[PET-OMat-S+D3(BJ) (machine-learned potential)] CdPbSeTe (P3m1), under 1.5 GPa pressure (remark: without LO-TO splitting): highest-frequency Γ mode without LO–TO splitting = 170 cm⁻¹